Calculated properties

Within DFT-r2SCAN, Ba8AuZn2 in C2/m is found to have a NN Ba–Au separation of 3.22 Å and a NN Ba–Zn separation of 3.43 Å.
tetragonal Hf₂Ni₂AlBi in I4̄2d was studied in DFT-r2SCAN, where its NN Hf–Ni separation equals 2.52 Å, its NN Ni–Al separation equals 2.58 Å and its NN Ni–Bi separation equals 2.66 Å.
ScMg5Ag6 in Immm was studied in DFT-r2SCAN, where its NN Mg–Ag separation equals 2.86 Å and its NN Sc–Ag separation equals 2.89 Å.
Within r²SCAN+rVV10, orthorhombic InAlS₃ in Cmc2₁ is found to have a NN In–S separation of 2.39 Å and a NN Al–S separation of 2.40 Å.
Within r²SCAN+U+rVV10, monoclinic CuAmBr₆ in C2/m is found to have a NN Cu–Br separation of 2.46 Å and a NN Am–Br separation of 2.70 Å.
Sc3Rh2Sn in P4/mmm was studied in DFT-r2SCAN, where its NN Sc–Rh separation equals 2.76 Å and its Sn–Sn nearest-neighbor distance equals 3.17 Å.
Within DFT-r2SCAN, rhombohedral Sc₄Au₃Sn in R3̄m is found to have a NN Sc–Au separation of 2.78 Å and a NN Sc–Sn separation of 3.00 Å.
Within DFT-r2SCAN, tetragonal La₃Co₂Si₂N₃ in I4/mmm is found to have a NN Si–N separation of 1.77 Å, a NN Co–Si separation of 2.24 Å and a NN La–N separation of 2.49 Å.